| Compound | Space group | Method | Calculated minimum direct band gap [eV] |
|---|---|---|---|
| ordered Rb0.5Na0.5MgH3 | Fm-3m | HSE06 | 4.07 |